DFT results

compound	space group	functional	result
ordered Ge₀.₅Si₀.₅O₂	P2₁	SevenNet-l3i5 (machine-learned potential)	unit cell volume 186.4 Å³; number of atoms in the cell 12; volume per atom 15.53 Å³
VMo11	Immm	DFT-r2SCAN	cell volume V 370.4 Å³; number of formula units Z 2
intermetallic MgZr₃	Fmmm	DFT-HSE06	cell volume V (16 atoms) 359.4 Å³; volume per atom 22.46 Å³
tungsten semicarbide	Pbcn	DFT-PBEsol	volume of the unit cell (12 atoms) 147.6 Å³
intermetallic AuInSn	P4/nmm	DFT-PBEsol	unit cell volume 135.2 Å³; number of formula units Z 2
cesium mercury thallium telluride (CsHg₂TlTe₄)	I222	DFT-r2SCAN	cell volume 677.5 Å³; number of formula units Z 2
intermetallic TiW₅Cu₂	P-4m2	HSE12s	unit cell volume (8 atoms) 118.8 Å³
palladium selenide (Pd₅Se)	C2/m	MACE-MPA-0 (machine-learned potential)	cell volume V (12 atoms) 188.8 Å³; volume per atom 15.73 Å³
TlRhO₂(OH)₂	Pc	r2SCAN+rVV10	unit-cell volume 170.6 Å³; number of atoms in the cell 16; volume per atom 10.66 Å³
Ti₂GeSi₃	P2/c	PET-OMAD-S (machine-learned potential)	unit cell volume 170.4 Å³; number of formula units Z 2; volume per atom 14.20 Å³
Ni2Cu3	C2/m	DFT-PBEsol	unit cell volume 108.9 Å³; number of formula units Z 2
calcium manganese oxide (Ca₂Mn₃O₈)	R-3m	DFT-r2SCAN	volume of the unit cell (hexagonal axes, 39 atoms) 450.8 Å³